DFT results

| Compound | Space group | Theory | 5s-projected electron count per Sb site in the occupied bands | Occupied Sb 5s band center relative to the valence band maximum [eV] | 5p-projected electron count per Sb site in the occupied bands | Occupied Sb 5p band center relative to the valence band maximum [eV] |
|---|---|---|---|---|---|---|
| Zr<sub>2</sub>RuPdSb<sub>2</sub> | I-42d | DFT-r2SCAN | 1.5 | -9.90 | 3.6 | -3.22 |